Calculated properties

HgAsP [P3m1] was studied in HSE, where its computed Eg equals 0.71 eV.
Within mBEEF, CrTaF6 [Fm-3m] is found to have a near-Fermi-level density of states (DOS, window half-width ≈ 0.2 eV) of 1.270 states/eV per atom, a spin polarization P close to the Fermi level of -24.31 % and a largest local spin magnetic moment μ_spin of 4.182 μ_B.
CaNiAl5 [P4/mmm] was studied in r²SCAN, where its modulus of rigidity (G) equals 66.8 GPa, its Young's modulus equals 158 GPa, its Poisson ratio equals 0.19, its density equals 3.21 g/cm³, its inverse volume compressibility equals 84.0 GPa and its universal anisotropy index (5G_V/GR + KV/KR − 6) equals 0.04.
cubic aluminium antimonide was studied in r²SCANh, where its computed direct band gap equals 2.52 eV. Experimentally, it has a smallest direct gap of 2.3 eV (300 K).
Sn2PbSi [P-6m2] (under uniaxial strain of -3% in the [0001] direction, other dimensions fixed) was studied in HSE, where its min. optical phonon freq. at Γ (imag. as negative) equals 18.85 1/cm.
magnesium aluminum oxide (MgAl2O4) [R3m] was studied in HSE, where its computed direct band gap equals 6.37 eV and its computed band gap in the presence of spin-orbit coupling equals 6.36 eV.
TaO2Br [Cmcm] was studied in r²SCAN+rVV10, where its mdh* equals 3.9 m₀, its effective density of states at the valence band edge at room temperature equals 1.9e+20 cm⁻³ and its energy spacing of the two uppermost valence bands equals 0.05 eV.
Ca2Cu2Sn3 [Cmcm] was studied in r²SCAN, where its average imaginary part of the interband relative permittivity (800–2500 nm) equals 16.
CdBi2S4 [R-3m] (-1.5% [1-100] uniaxial strain) was studied in HSE06+D3, where its atomic volume equals 24.4 Å3/atom.
Mg3Mo2Al18 [Fd-3m] was studied in r²SCAN, where its plasma frequency ωp equals 1.85 eV, its rms Fermi velocity ⟨v_F²⟩^(1/2) equals 2.79 ×10⁵ m/s and its ρλ equals 43.6 ×10⁻¹⁶ Ω m².
Within HSE, AcRhO3 [Pnma] is found to have a computed Eg of 1.92 eV.
Within r²SCAN, CrTi4S8 [R-3m] is found to have a nearest-neighbour Ti–S distance of 2.42 Å and a nearest-neighbour Cr–S distance of 2.49 Å.